Computed values

r2SCAN+rVV10 run on BaLa4S5 (space group C2/m) finished: cell volume V = 527.6 Å³, number of atoms in the cell = 20
MACE-MPA-0+D3(BJ) (machine-learned potential) run on monoclinic InAlSSe (space group Pm) finished: cell volume V = 410.7 Å³, number of atoms in the cell = 16, volume per atom = 25.67 Å³
r2SCAN meta-GGA run on cubic Mn3ScN4 (space group Pm-3m) finished: cell volume V (Z = 1) = 78.80 Å³
DFT (PBEsol) run on cubic CaRhP (space group P2_13) finished: cell volume V = 230.1 Å³, number of formula units Z = 4, volume per atom = 19.18 Å³
r2SCAN meta-GGA run on hexagonal NaRhO2 (space group P6_3mc) finished: cell volume V (8 atoms) = 87.52 Å³, volume per atom = 10.94 Å³
DFT (PBEsol) run on L21 TiNi2Ga finished: cell volume V (16 atoms) = 196.2 Å³
r2SCAN+rVV10 run on Ta2CTe2 (space group P-3m1) finished: cell volume V (Z = 1) = 98.65 Å³
r2SCAN meta-GGA run on monoclinic Ca3La3As2PS3 (space group Cm) finished: cell volume V = 638.5 Å³, number of atoms in the cell = 24